Simulation summary

SrZr(PO4)2 [P-1, no. 2], at T = 300 K / r2SCAN / upper cut-off frequency enclosing 50% of the integrated spectral thermal conductivity κ(ω) for 100 nm grains 64 cm-1 / upper cut-off frequency enclosing 90% of the integrated spectral thermal conductivity κ(ω) for 100 nm grains 314 cm-1
δ′-niobium nitride, at T = 300 K / r2SCAN / upper cut-off frequency enclosing 50% of the integrated spectral thermal conductivity κ(ω) for 100 nm grains 193 cm-1 / upper cut-off frequency enclosing 90% of the integrated spectral thermal conductivity κ(ω) for 100 nm grains 262 cm-1